YAgZnAl$_{2}$ [I4mm] by HSE06 => volume of the conventional unit cell 193.1 Å³, number of formula units Z 2, volume per atom 19.31 Å³